We ran r2SCAN on ZnMgCu$_{2}$Na$_{2}$Te$_{4}$ (space group Pm) and found that its volume of the unit cell is 264.8 Å³ and its number of formula units Z is 1.
When PdAuO2 (space group R-3m) is calculated with LDA, the cell volume (hexagonal axes, 12 atoms) is 164.8 Å³.